compound  space group  theory  remark  result
trigonal PtWSe<sub>2</sub>Te<sub>2</sub>  P-3m1, no. 164  vdW-DF-C09  doubtful: differences from other cells or methods may come from unequal k-meshes, smearings or other settings  shear modulus (Hill average) 30.77 GPa; Young's modulus (Hill average) 77.46 GPa; elastic constant C11 138.1 GPa; elastic constant C12 36.31 GPa; elastic constant C13 38.49 GPa; elastic constant C33 47.17 GPa
orthorhombic AgLaCaSSe<sub>2</sub>  Cmcm, no. 63  GGA-PBEsol  -  shear modulus (Hill average) 21.21 GPa; Young's modulus (Hill average) 56.11 GPa; Poisson's ratio (Hill average) 0.323; longitudinal speed of sound in a polycrystal 3.849 km/s; transverse speed of sound in a polycrystal 1.969 km/s
triclinic Al<sub>2</sub>RbKAs<sub>2</sub>O  P-1, no. 2  SevenNet-0+D3(BJ) (machine-learned potential)  -  shear modulus (Hill average) 13.11 GPa; Young's modulus (Hill average) 33.66 GPa; highest zone-centre vibration of the computed cell 658.7 cm⁻¹; energy of mixing from Rb2Al2As2O and K2Al2As2O in the C2/m structure 1.549 meV/atom; Poisson's ratio (Hill average) 0.284; longitudinal speed of sound in a polycrystal 3.524 km/s
rhombohedral AlIn<sub>6</sub>As<sub>6</sub>Sb  R3m, no. 160  PET-MAD-S 1.6 (machine-learned potential)  -  shear modulus (Hill average) 23.95 GPa; Young's modulus (Hill average) 62.70 GPa; elastic constant C11 90.52 GPa; elastic constant C12 38.08 GPa; elastic constant C13 33.35 GPa; elastic constant C33 101.9 GPa